formula & space group & theory & remark & result \\
\hline
Th(HSO4)2(SO4) & P-1 & r²SCAN & - & elastic constant C$_{44}$ 19.1 GPa; elastic constant C$_{55}$ 38.1 GPa; elastic constant C$_{66}$ 31.1 GPa; elastic constant C$_{14}$ 3.3 GPa; elastic constant C$_{15}$ 3.1 GPa; elastic constant C$_{16}$ -5.0 GPa \\
MnSeO4·H2O & C2/c & r²SCAN+U & - & elastic constant C$_{44}$ 17.5 GPa; elastic constant C$_{55}$ 28.2 GPa; elastic constant C$_{66}$ 14.8 GPa; elastic constant C$_{15}$ -23.0 GPa; elastic constant C$_{25}$ -8.2 GPa; elastic constant C$_{35}$ -7.8 GPa \\
LiCu(SO4)F & C2/c & r²SCAN & - & elastic constant C$_{44}$ 18.5 GPa; elastic constant C$_{55}$ 25.2 GPa; elastic constant C$_{66}$ 32.2 GPa; elastic constant C$_{15}$ -17.6 GPa; elastic constant C$_{25}$ -5.2 GPa; elastic constant C$_{35}$ 1.1 GPa \\
silver aluminum ditelluride & #31 & r²SCAN+rVV10 & - & elastic constant C$_{11}$ 64.9 GPa; elastic constant C$_{12}$ 27.7 GPa; elastic constant C$_{13}$ 37.8 GPa; elastic constant C$_{22}$ 70.9 GPa; elastic constant C$_{23}$ 39.2 GPa; elastic constant C$_{33}$ 57.8 GPa \\
C$_{22}$H$_{36}$MnN$_{6}$O$_{12}$ & #2 & r²SCAN+rVV10 & - & elastic constant C$_{11}$ 20.6 GPa; elastic constant C$_{12}$ 11.8 GPa; elastic constant C$_{13}$ 9.0 GPa; elastic constant C$_{22}$ 66.3 GPa; elastic constant C$_{23}$ 9.5 GPa; elastic constant C$_{33}$ 28.8 GPa \\
Mg$_{2}$In$_{6}$Bi & #12 & r²SCAN & - & elastic constant C$_{44}$ 2.6 GPa; elastic constant C$_{55}$ 10.7 GPa; elastic constant C$_{66}$ 8.0 GPa; elastic constant C$_{15}$ -0.1 GPa; elastic constant C$_{25}$ -0.3 GPa; elastic constant C$_{35}$ 3.2 GPa \\
SrDy$_{2}$S$_{4}$ & #62 & r²SCAN & - & elastic constant C$_{11}$ 89.2 GPa; elastic constant C$_{12}$ 36.6 GPa; elastic constant C$_{13}$ 38.2 GPa; elastic constant C$_{22}$ 134 GPa; elastic constant C$_{23}$ 46.1 GPa; elastic constant C$_{33}$ 124 GPa \\
Mg$_{3}$CuGa$_{3}$ & #12 & r²SCAN & - & elastic constant C$_{44}$ 28.1 GPa; elastic constant C$_{55}$ 33.3 GPa; elastic constant C$_{66}$ 20.5 GPa; elastic constant C$_{15}$ 2.1 GPa; elastic constant C$_{25}$ 2.8 GPa; elastic constant C$_{35}$ 5.1 GPa \\
HfNi$_{2}$As & #194 & r²SCAN & - & elastic constant C$_{11}$ 288 GPa; elastic constant C$_{12}$ 172 GPa; elastic constant C$_{13}$ 111 GPa; elastic constant C$_{33}$ 275 GPa; elastic constant C$_{44}$ 80.3 GPa \\
Y$_{6}$AgTe$_{5}$ & #12 & r²SCAN+rVV10 & - & elastic constant C$_{46}$ 19.4 GPa \\
V$_{2}$Co$_{4}$Ni$_{3}$ & #12 & r²SCAN & - & elastic constant C$_{46}$ -6.1 GPa \\
SrFeBP2O8(OH)2 & C2/c & r²SCAN+U & - & elastic constant C$_{46}$ -11.7 GPa \\
NbZn$_{16}$ & #63 & r²SCAN & - & elastic constant C$_{44}$ 52.0 GPa; elastic constant C$_{55}$ 63.5 GPa; elastic constant C$_{66}$ 36.1 GPa \\
YNbAl & #129 & r²SCAN & elastically unstable & elastic constant C$_{11}$ 95.1 GPa; elastic constant C$_{12}$ 101 GPa; elastic constant C$_{13}$ 49.0 GPa; elastic constant C$_{33}$ 134 GPa; elastic constant C$_{44}$ 46.4 GPa; elastic constant C$_{66}$ 77.0 GPa \\
ZnInSnS$_{4}$ & #74 & r²SCAN & - & elastic constant C$_{44}$ 40.2 GPa; elastic constant C$_{55}$ 30.8 GPa; elastic constant C$_{66}$ 15.7 GPa \\
Sc$_{3}$Rh$_{4}$Bi & #166 & r²SCAN & - & elastic constant C$_{11}$ 220 GPa; elastic constant C$_{12}$ 120 GPa; elastic constant C$_{13}$ 105 GPa; elastic constant C$_{33}$ 175 GPa; elastic constant C$_{44}$ 13.7 GPa; elastic constant C$_{14}$ -24.0 GPa \\
SrCoRhAs2 & I-4m2 & r²SCAN & - & elastic constant C$_{11}$ 151 GPa; elastic constant C$_{12}$ 36.4 GPa; elastic constant C$_{13}$ 54.6 GPa; elastic constant C$_{33}$ 83.5 GPa; elastic constant C$_{44}$ 31.3 GPa; elastic constant C$_{66}$ 40.1 GPa \\
Pd$_{5}$BiAs & #123 & r²SCAN & - & elastic constant C$_{11}$ 180 GPa; elastic constant C$_{12}$ 131 GPa; elastic constant C$_{13}$ 116 GPa; elastic constant C$_{33}$ 181 GPa; elastic constant C$_{44}$ 30.7 GPa; elastic constant C$_{66}$ 12.6 GPa \\
PtAuGa2 & Pmc21 & r²SCAN & - & elastic constant C$_{11}$ 132 GPa; elastic constant C$_{12}$ 110 GPa; elastic constant C$_{13}$ 110 GPa; elastic constant C$_{22}$ 181 GPa; elastic constant C$_{23}$ 111 GPa; elastic constant C$_{33}$ 187 GPa \\
Ti$_{2}$Ta$_{2}$C$_{3}$ & #12 & r²SCAN & - & elastic constant C$_{11}$ 435 GPa; elastic constant C$_{12}$ 145 GPa; elastic constant C$_{13}$ 136 GPa; elastic constant C$_{22}$ 482 GPa; elastic constant C$_{23}$ 115 GPa; elastic constant C$_{33}$ 400 GPa \\
Cu₂ZnTiS₄ & I4̄2m, no. 121 & r²SCAN & - & elastic constant C$_{11}$ 108 GPa; elastic constant C$_{12}$ 78.2 GPa; elastic constant C$_{13}$ 72.0 GPa; elastic constant C$_{33}$ 103 GPa; elastic constant C$_{44}$ 29.3 GPa; elastic constant C$_{66}$ 34.9 GPa \\
BaSr(CO3)2 & C2/c & r²SCAN & - & elastic constant C$_{44}$ 20.8 GPa; elastic constant C$_{55}$ 24.7 GPa; elastic constant C$_{66}$ 36.1 GPa; elastic constant C$_{15}$ 6.9 GPa; elastic constant C$_{25}$ -4.1 GPa; elastic constant C$_{35}$ 19.0 GPa \\
ScMg$_{4}$Zn$_{7}$ & #156 & r²SCAN & - & elastic constant C$_{11}$ 128 GPa; elastic constant C$_{12}$ 45.1 GPa; elastic constant C$_{13}$ 43.5 GPa; elastic constant C$_{33}$ 114 GPa; elastic constant C$_{44}$ 27.9 GPa; elastic constant C$_{14}$ -2.5 GPa \\
Sc$_{5}$Pt$_{6}$Sn & #71 & r²SCAN & - & elastic constant C$_{44}$ 47.0 GPa; elastic constant C$_{55}$ 21.7 GPa; elastic constant C$_{66}$ 37.5 GPa \\
SrCa$_{6}$Ir & #15 & r²SCAN & - & elastic constant C$_{11}$ 34.2 GPa; elastic constant C$_{12}$ 7.6 GPa; elastic constant C$_{13}$ 8.7 GPa; elastic constant C$_{22}$ 31.5 GPa; elastic constant C$_{23}$ 10.2 GPa; elastic constant C$_{33}$ 29.5 GPa \\
BaSrAuIn & #38 & r²SCAN & - & elastic constant C$_{11}$ 48.1 GPa; elastic constant C$_{12}$ 21.9 GPa; elastic constant C$_{13}$ 17.2 GPa; elastic constant C$_{22}$ 34.8 GPa; elastic constant C$_{23}$ 20.7 GPa; elastic constant C$_{33}$ 30.4 GPa \\
Ba$_{2}$NbN$_{3}$ & #15 & r²SCAN & - & elastic constant C$_{46}$ -0.8 GPa \\
C16H18N4Na2O12V2 & P-1 & r²SCAN+rVV10 & - & elastic constant C$_{24}$ -2.9 GPa; elastic constant C$_{25}$ 3.1 GPa; elastic constant C$_{26}$ 9.7 GPa; elastic constant C$_{34}$ 3.5 GPa; elastic constant C$_{35}$ 2.8 GPa; elastic constant C$_{36}$ 1.7 GPa \\
Ba2Cu3O6 & P2/m & r²SCAN & - & elastic constant C$_{11}$ 242 GPa; elastic constant C$_{12}$ 33.1 GPa; elastic constant C$_{13}$ 51.8 GPa; elastic constant C$_{22}$ 87.3 GPa; elastic constant C$_{23}$ 56.9 GPa; elastic constant C$_{33}$ 172 GPa \\
MgHfCoRh & #99 & r²SCAN & - & elastic constant C$_{11}$ 224 GPa; elastic constant C$_{12}$ 108 GPa; elastic constant C$_{13}$ 64.2 GPa; elastic constant C$_{33}$ 206 GPa; elastic constant C$_{44}$ 63.9 GPa; elastic constant C$_{66}$ 90.3 GPa \\
Ca$_{2}$CeThAs$_{4}$ & #10 & r²SCAN+rVV10 & - & elastic constant C$_{46}$ 12.2 GPa \\
TbZnSn$_{2}$ & #129 & r²SCAN & - & elastic constant C$_{11}$ 120 GPa; elastic constant C$_{12}$ 51.9 GPa; elastic constant C$_{13}$ 45.9 GPa; elastic constant C$_{33}$ 91.1 GPa; elastic constant C$_{44}$ 34.6 GPa; elastic constant C$_{66}$ 56.6 GPa \\